TiGe2TaO6 (space group Fm-3m, cubic) | PBEsol | conventional cell volume: 480.5 Å³ | number of atoms in the cell: 40
Be4AlC2HS (space group P63mc, hexagonal) | r2SCAN | conventional cell volume (Z = 2): 195.3 Å³
YOCl (space group P4/nmm, tetragonal) | HSE06+D3 | conventional cell volume: 97.26 Å³ | number of formula units Z: 2 | volume per atom: 16.21 Å³
SnTiRa2O6 (space group Fm-3m, cubic) | r2SCAN | conventional cell volume (40 atoms): 557.2 Å³
HfZrGeO6 (space group I4mm) | PBEsol | conventional cell volume (Z = 2): 184.6 Å³
Zn2BaAs2 (space group P-3m1, trigonal) | r2SCAN+rVV10 | conventional cell volume (Z = 1): 118.6 Å³ | volume per atom: 23.71 Å³
PtSnS (space group R3) | vdW-DF3-opt2 | conventional cell volume (hexagonal axes, Z = 12): 702.7 Å³ | volume per atom: 19.52 Å³
SnO (space group Pmn21) | rev-vdW-DF2 | conventional cell volume: 76.19 Å³ | number of formula units Z: 2
PuCe2O4Te (space group P4/mmm, tetragonal) | r2SCAN+U | conventional cell volume (Z = 1): 146.2 Å³
ZrTiNbN3 (space group Imm2) | RPBE | conventional cell volume (12 atoms): 133.5 Å³
ScCdAsSe (space group R3m, rhombohedral) | TPSS | conventional cell volume (hexagonal axes): 348.5 Å³ | number of atoms in the cell: 12
RhTe5 (space group Cmmm, orthorhombic) | r2SCAN+rVV10 | conventional cell volume (12 atoms): 347.8 Å³
YRbOSe (space group Pmm2, orthorhombic) | PBE | conventional cell volume (4 atoms): 123.2 Å³
AlY3N (space group Pm-3m, cubic) | N12 | conventional cell volume: 105.5 Å³ | number of atoms in the cell: 5
CrB-type SrGe (space group Cmcm) | PBE | conventional cell volume (8 atoms): 234.5 Å³
Ag2BaSi2 (space group I4/mmm, tetragonal) | r2SCAN | conventional cell volume: 217.8 Å³ | number of atoms in the cell: 10 | volume per atom: 21.78 Å³
Y3ScIr4 (space group P4/mmm) | PBEsol | conventional cell volume (Z = 1): 148.4 Å³
SnPt14Mn (space group P4/mmm, tetragonal) | r2SCAN | conventional cell volume: 247.5 Å³ | number of formula units Z: 1
Al3ScN4 (space group P3m1, trigonal) | PBE | conventional cell volume (8 atoms): 93.13 Å³ | volume per atom: 11.64 Å³
KLaNb2O6 (space group I-42m) | r2SCAN | conventional cell volume (20 atoms): 260.1 Å³
Al4BiSe5 (space group P1, triclinic) | r2SCAN+rVV10 | conventional cell volume: 513.6 Å³ | number of formula units Z: 2
La3AuGa2 (space group P4/mmm) | PBEsol | conventional cell volume (6 atoms): 153.1 Å³ | volume per atom: 25.51 Å³
Bi2OSe2 (space group C2/m, monoclinic) | r2SCAN+D4 | conventional cell volume (Z = 4): 511.4 Å³
wolframite TaInO4 | r2SCAN+D3 | conventional cell volume: 144.0 Å³ | number of atoms in the cell: 12
ZrSeS (space group Imma, orthorhombic) | PBE | conventional cell volume (Z = 8): 607.7 Å³
hexagonal TaB2 | PET-OMat-S (machine-learned potential) | conventional cell volume (3 atoms): 27.65 Å³
BiSF (space group P3m1, trigonal) | r2SCAN+D3(BJ) | conventional cell volume (3 atoms): 60.30 Å³ | volume per atom: 20.10 Å³
Ru9NbTaTi (space group P4mm, tetragonal) | MACE-MPA-0 (machine-learned potential) | conventional cell volume: 177.5 Å³ | number of atoms in the cell: 12
NaCl-type CdTe | r2SCAN | conventional cell volume: 225.2 Å³ | number of atoms in the cell: 8 | volume per atom: 28.15 Å³
Co2BaKO6 (space group Pmc21, orthorhombic) | r2SCAN | conventional cell volume: 301.2 Å³ | number of atoms in the cell: 20
cubic WSnO4 | r2SCAN | conventional cell volume: 398.6 Å³ | number of atoms in the cell: 24
V5CoB12 (space group P6/mmm) | r2SCAN | conventional cell volume: 137.7 Å³ | number of formula units Z: 1